r²SCAN predicts that K5Cd2As3 in No. 139 has a cell volume (Z = 2) of 602.0 Å³ and a volume per atom of 30.10 Å³.
r²SCAN gives VMnCo3Si in No. 160 a conventional cell volume (hexagonal axes) of 215.1 Å³ and a number of formula units Z of 3.
r²SCAN gives Ba3WO6 (tribarium tungstate) in No. 14 a unit cell volume of 339.2 Å³, a number of formula units Z of 2 and a volume per atom of 16.96 Å³.
r²SCAN predicts that Ga3AlO6 in No. 12 has a unit cell volume of 406.8 Å³ and a number of formula units Z of 4.